DFT results

At the r²SCAN level, BaSi2O2N2 (space group Cmc21) shows a field gradient Vzz (Ba) of 11.1 ×10²¹ V/m², a field gradient's asymmetry (Ba) of 0.63, a quadrupole coupling size (Ba) of 63.1 MHz, a highest NQR line (Ba) of 33.6 MHz, a field gradient Vzz (Si) of -2.00 ×10²¹ V/m² and a field gradient's asymmetry (Si) of 0.45.
At the r2SCAN+U level, CrO(PO4) (space group Pnma) shows a field gradient Vzz (Cr) of 11.5 ×10²¹ V/m², a field gradient's asymmetry (Cr) of 0.22, a quadrupole coupling size (Cr) of 41.7 MHz, a highest NQR line (Cr) of 21.0 MHz, a field gradient Vzz (P) of -0.95 ×10²¹ V/m² and a field gradient's asymmetry (P) of 0.85.
According to r²SCAN, La3ThN4 (space group Cmmm) has a field gradient Vzz (Th) of 11.7 ×10²¹ V/m², a field gradient's asymmetry (Th) of 0.11, a quadrupole coupling size (Th) of 883 MHz and a highest NQR line (Th) of 264 MHz.
According to r²SCAN, Rb3Cd2SbO6 (space group C2/m) has a field gradient Vzz (Cd) of 8.50 ×10²¹ V/m², a field gradient's asymmetry (Cd) of 0.20, a field gradient Vzz (Sb) of 2.52 ×10²¹ V/m², a field gradient's asymmetry (Sb) of 0.06, a quadrupole coupling size (Sb) of 33.0 MHz and a highest NQR line (Sb) of 9.91 MHz.